Crystal; Space group; Method; Result
Ba2PdPaO6; P4/mmm; DFT-r2SCAN; "unscreened Drude plasma frequency ħω_p 3.08 eV; lowest of the three principal unscreened plasma energies 0.61 eV; lowest bulk plasmon energy 2.12 eV; onset of interband transitions 0.49 eV; spectral width of the transmission window above the plasmon 1.88 eV; solar absorptance at zero transmittance 64 %"
MgCu₈Ga₃; P3m1, #156; DFT-r2SCAN; "unscreened Drude plasma frequency ħω_p 5.01 eV; lowest of the three principal unscreened plasma energies 4.00 eV; lowest bulk plasmon energy 13.78 eV; plasmonic figure of merit −ε′/ε″ at 633 nm 0.96; solar absorptance at zero transmittance 26 %; luminous transmittance T_lum for a 10 nm thin film 20 %"
C15 TaCo2; Fd-3m; DFT-r2SCAN; "unscreened Drude plasma frequency ħω_p 3.10 eV; lowest bulk plasmon energy 9.22 eV; plasmonic figure of merit −ε′/ε″ at 633 nm 0.09; solar absorptance at zero transmittance 35 %; luminous transmittance T_lum for a 10 nm thin film 17 %; ⟨ε_2^inter⟩ (800–2500 nm) 69"
TaNiRuZn; F4̄3m, #216; DFT-r2SCAN; "unscreened Drude plasma frequency ħω_p 4.21 eV; lowest bulk plasmon energy 16.18 eV; solar absorptance at zero transmittance 46 %; luminous transmittance T_lum for a 10 nm thin film 19 %; ⟨ε_2^inter⟩ (800–2500 nm) 24"
MgAu₅Ge; P4/mmm, #123; DFT-r2SCAN; "unscreened Drude plasma frequency ħω_p 7.69 eV; lowest of the three principal unscreened plasma energies 7.36 eV; plasmonic figure of merit −ε′/ε″ at 633 nm 1.6; solar absorptance at zero transmittance 21 %; luminous transmittance T_lum for a 10 nm thin film 31 %; spectral width of the indefinite-permittivity range 0.00 eV"
Sc5Ni4Al; P4/mmm; DFT-r2SCAN; "unscreened Drude plasma frequency ħω_p 5.14 eV; lowest of the three principal unscreened plasma energies 4.32 eV; lowest bulk plasmon energy 13.60 eV; solar absorptance at zero transmittance 43 %; luminous transmittance T_lum for a 10 nm thin film 39 %; spectral width of the indefinite-permittivity range 0.00 eV"
YPd₃Ga₂; P6₃/mmc, #194; DFT-r2SCAN; "unscreened Drude plasma frequency ħω_p 5.21 eV; lowest of the three principal unscreened plasma energies 4.32 eV; lowest bulk plasmon energy 13.33 eV; plasmonic figure of merit −ε′/ε″ at 633 nm 0.48; solar absorptance at zero transmittance 36 %; luminous transmittance T_lum for a 10 nm thin film 44 %"
V4N3; I4/mmm; DFT-r2SCAN; "unscreened Drude plasma frequency ħω_p 3.30 eV; lowest bulk plasmon energy 12.41 eV; plasmonic figure of merit −ε′/ε″ at 633 nm 0.13; solar absorptance at zero transmittance 37 %; luminous transmittance T_lum for a 10 nm thin film 18 %; ⟨ε_2^inter⟩ (800–2500 nm) 45"
Pt₅InP; P4/mmm, #123; DFT-r2SCAN; "unscreened Drude plasma frequency ħω_p 3.48 eV; lowest of the three principal unscreened plasma energies 3.24 eV; lowest bulk plasmon energy 17.41 eV; solar absorptance at zero transmittance 41 %; luminous transmittance T_lum for a 10 nm thin film 16 %; spectral width of the indefinite-permittivity range 0.00 eV"
LaSc₂Cu; P4/mmm, #123; DFT-r2SCAN; "unscreened Drude plasma frequency ħω_p 4.39 eV; lowest of the three principal unscreened plasma energies 2.87 eV; lowest bulk plasmon energy 11.78 eV; plasmonic figure of merit −ε′/ε″ at 633 nm 0.49; solar absorptance at zero transmittance 35 %; luminous transmittance T_lum for a 10 nm thin film 26 %"
Pa₂CoC₂; I4/mmm, #139; DFT-r2SCAN; "unscreened Drude plasma frequency ħω_p 2.75 eV; lowest of the three principal unscreened plasma energies 1.36 eV; lowest bulk plasmon energy 16.95 eV; solar absorptance at zero transmittance 50 %; luminous transmittance T_lum for a 10 nm thin film 21 %; spectral width of the indefinite-permittivity range 0.00 eV"
LuIrH₃; Cmcm, #63; DFT-r2SCAN; "unscreened Drude plasma frequency ħω_p 4.61 eV; lowest of the three principal unscreened plasma energies 0.77 eV; lowest bulk plasmon energy 2.69 eV; spectral width of the transmission window above the plasmon 0.00 eV; solar absorptance at zero transmittance 52 %"